Calculated properties

HSE06 with spin-orbit coupling where it matters, at 300 K gives Al3ScCaO7 (space group P-1) (carriers: electrons) a density-of-states mass of the electrons in HSE06 of 0.48 mₑ.
HSE06 gives a nearest-neighbor Vac_Y–Ca_Y pair in bixbyite Y2O3 (remark: the host may rearrange around Ca_Y–v_Y(-1)) a transition level above valence band (-1/-3) of 2.21 eV and a transition level below conduction band (-1/-3) of 3.45 eV.